{"compound": "Ba2 H4 Pd1", "space_group": "Pnma", "method": "HSE06", "computed electronic band gap [eV]": 2.35}